| Formula | Space group | Method | Remark | Result |
|---|---|---|---|---|
| NaLiCu2S2 | Pmc2_1 | r2SCAN | - | total spin moment 0.00 μB/formula unit |
| WCo3 | R-3m | r2SCAN | another spin order may be lower | magnetic moment per formula unit 1.43 μB |
| Fe2Co2PdNi3 | Pmm2 | PBEsol | another spin order may be lower | net magnetisation per formula unit 11.07 Bohr magnetons |
| Mg7Al16SnGe8N32 | I-42m | r2SCANh | - | magnetic moment 0.00 μB per formula unit |
| Pd4Ag3 | Immm | r2SCAN | - | total magnetic moment per formula unit 0.00 μB |
| CuAuIn2Te4 | P-42_1m | r2SCAN+rVV10 | - | total magnetic moment per formula unit 0.00 μB |
| HgBrF | Pnma | r2SCAN | - | total magnetic moment 0.00 μB/formula unit |
| Ti7Sn3O20 | Cmmm | r2SCAN | - | net magnetisation per formula unit 0.00 Bohr magnetons |